Calculated properties

r2SCAN with HSE06 band edges run on MgZn₃Se₄ (space group I4̄2m), Seᵢ defect finished: transition level above valence band (+2/+1) = 0.19 eV, transition level below conduction band (+2/+1) = 2.49 eV, transition level above valence band (+1/0) = 0.39 eV, transition level below conduction band (+1/0) = 2.28 eV